DFT results

r2SCAN with HSE06 band edges gives S on O's site in Pr2(HPO3)3·H2O (P21/c) (site 4e at 0.19 0.67 0.64, in equilibrium with the phases into which the crystal would decompose) (remark: further charges may be stable) a formation energy with Fermi level at valence band top (charge +2) of -1.92 eV, a formation energy with Fermi level at valence band top (charge +1) of -0.60 eV and a formation energy with Fermi level at valence band top (charge 0) of 0.62 eV.